DFT results

r²SCAN gives orthorhombic Y₂RhPt in Amm2, #38 a shear modulus of 32.7 GPa, a Young's modulus of 88.9 GPa, a Poisson ratio of 0.36, a density of 9.14 g/cm³, a hydrostatic bulk modulus of 105 GPa and a universal anisotropy index of 1.2. r²SCAN gives tetragonal Sm₂MoMn₃Ge₄ in P-4m2, #115 a shear modulus of 54 GPa and a Young's modulus of 137 GPa. r²SCAN gives tetragonal NbZn₂Ga in P4/mmm, #123 a shear modulus of 89.3 GPa, a Young's modulus of 221 GPa, a Poisson ratio of 0.24, a density of 8.14 g/cm³, a hydrostatic bulk modulus of 140 GPa and a universal anisotropy index of 0.02. r²SCAN+U gives rhombohedral BaBi₃Fe₃TiO₁₂ in R3, #146 a shear modulus of 49.4 GPa, a Young's modulus of 128 GPa, a Poisson ratio of 0.30, a density of 7.64 g/cm³, a hydrostatic bulk modulus of 103 GPa and a universal anisotropy index of 2.3. r²SCAN predicts that tetragonal dimagnesium titanate in P4₁22, #91 has a shear modulus of 79 GPa and a Young's modulus of 203 GPa. LDA predicts that tetragonal Hf₅Sb₃ in I4/mcm, #140 has a shear modulus of 72 GPa and a Young's modulus of 184 GPa. r²SCAN predicts that monoclinic Sr₃P₁₄ in P2₁/c, #14 has a shear modulus of 14.9 GPa, a Young's modulus of 37.2 GPa, a Poisson ratio of 0.25, a density of 2.85 g/cm³, a hydrostatic bulk modulus of 24.2 GPa and a universal anisotropy index of 0.37. r²SCAN predicts that SrPdIn2Ge in I4mm has a shear modulus of 29.0 GPa, a Young's modulus of 76.0 GPa, a Poisson ratio of 0.31, a density of 6.98 g/cm³, a hydrostatic bulk modulus of 65.0 GPa and a universal anisotropy index of 0.20. r²SCAN gives Pt7AlSi2 in I4/mmm a shear modulus of 78.4 GPa, a Young's modulus of 212 GPa, a Poisson ratio of 0.35, a density of 15.9 g/cm³, a hydrostatic bulk modulus of 235 GPa and a universal anisotropy index of 0.49. r²SCAN+rVV10 predicts that monoclinic Rb₂UO₂S₂ in C2/m, #12 has a shear modulus of 14.8 GPa, a Young's modulus of 38.5 GPa, a Poisson ratio of 0.30, a density of 4.90 g/cm³, a hydrostatic bulk modulus of 31.7 GPa and a universal anisotropy index of 1.2. r²SCAN predicts that hexagonal LaFeAl₉ in P6₃/mmc, #194 has a shear modulus of 30.6 GPa, a Young's modulus of 82.3 GPa, a Poisson ratio of 0.35, a density of 3.78 g/cm³, a hydrostatic bulk modulus of 88.5 GPa and a universal anisotropy index of 3.7. r²SCAN gives orthorhombic Sr₃Pt₄In₄ in Immm, #71 a shear modulus of 19.9 GPa, a Young's modulus of 55.0 GPa, a Poisson ratio of 0.38, a density of 9.59 g/cm³, a hydrostatic bulk modulus of 77.0 GPa and a universal anisotropy index of 7.2. r²SCAN predicts that orthorhombic Ca₂BN₂Cl in Pnma, #62 has a shear modulus of 28 GPa and a Young's modulus of 73 GPa. In the lab, Fe2O3 (hematite, R-3c) shows a shear modulus of 91 GPa (298 K) and a Young's modulus of 200 GPa (approximate). r²SCAN+U gives β-diiron trioxide a shear modulus of 83 GPa and a Young's modulus of 219 GPa. r²SCAN predicts that tetragonal Ag₃Ga₂AlSe₆ in I-4, #82 has a shear modulus of 17.2 GPa, a Young's modulus of 46.9 GPa, a Poisson ratio of 0.36, a density of 5.38 g/cm³, a hydrostatic bulk modulus of 57.5 GPa and a universal anisotropy index of 0.66. r²SCAN predicts that orthorhombic Sc₂Fe₃Ge₄ in Fmmm, #69 has a shear modulus of 70.8 GPa, a Young's modulus of 173 GPa, a Poisson ratio of 0.22, a density of 6.52 g/cm³, a hydrostatic bulk modulus of 104 GPa and a universal anisotropy index of 0.16.